Computed values

With r2SCAN+rVV10, we obtain for a film of Zr$_3$Al$_3$C$_5$(0001) on Zr(0001) a work of separation of 4.10 J/m², a shortest distance across of 2.97 Å and a contact potential of -0.95 eV.

Calculations on Sr2Sb2O7 (Imma) with r2SCAN yield a formation energy of -2.33 eV per atom.

Calculations on BaAu2P (I-4m2) with r2SCAN+rVV10 yield a states at the Fermi level of 0.42 per eV per atom.

With r2SCAN, we obtain for Pt$_4$GaSn (No. 123) a computed band gap of 0.00 eV.

With r2SCAN with HSE06 band edges, we obtain for an O vacancy defect in ZnAlON (No. 26) (remark: further charges may be stable) an emission width at 300 K (electron capture at charge +1) of 0.57 eV.

With HSE06, we obtain for Sc$_3$AlSe$_6$ (No. 36) a computed least direct gap of 2.15 eV and a computed band gap with spin-orbit coupling of 2.12 eV.

With r2SCAN+U and HSE06, we obtain for Cs$_2$Mn(SO$_4$)F$_3$ (No. 14) a strongest infrared line of 1126 cm-1, a strongest infrared line's intensity of 826 km/mol, a total infrared intensity of 4601 km/mol and a highest polar longitudinal frequency of 1234 cm-1.

With r2SCAN with the coupling to phonons, we obtain for Zr$_4$SiC$_2$ (No. 63) a Sommerfeld coefficient γ in r2SCAN, with any correction for spin-orbit coupling of 10.83 mJ/(mol K²).

With r2SCAN, we obtain for the (101) surface of La8Sn3BiON2F (P21) an adsorption energy of whole NH3 in r2SCAN of -0.93 eV.

With r2SCAN, we obtain for Ra2ScPaO6 (Fm-3m) a formation energy of -3.59 eV per atom.

Calculations on Zr2WSi2 (P4/mbm) (+2.4% biaxial strain in the (001) plane) with TM (remark: doubtful) yield a refractive index at 589 nm of 3.611.

Calculations on n-type carriers in SrY$_2$GeN$_4$ (No. 63) with r2SCAN + spin-orbit coupling yield a Seebeck coefficient at 900 K (doping 1e+18 per cm³) of -568 μV/K, a Seebeck coefficient at 900 K (doping 1e+19 per cm³) of -372 μV/K, a Seebeck coefficient at 900 K (doping 1e+20 per cm³) of -191 μV/K and a Seebeck coefficient at 900 K (doping 1e+21 per cm³) of -70 μV/K.